Simulation summary

PbIn$_{2}$S$_{2}$Te$_{2}$ (space group R3m, No. 160) / DFT-LDA / unit cell volume (hexagonal axes): 548.7 Å³ / number of atoms in the cell: 21
ScAsO4 (space group P2/c) / HSE06 hybrid DFT / unit cell volume (12 atoms): 123.0 Å³
Cr$_{5}$Co intermetallic (space group Cmmm, No. 65) / MEAM (force field) / unit cell volume (Z = 2): 139.6 Å³ / volume per atom: 11.64 Å³
CuBS$_{2}$ (space group Pmc2$_{1}$, No. 26) / r2SCAN meta-GGA / unit cell volume (8 atoms): 113.0 Å³ / volume per atom: 14.13 Å³